## HfMo4N4 (I4/m, no. 87)
PET-OMat-S (machine-learned potential) results
unit cell volume: 200.0 Å³
number of atoms in the cell: 18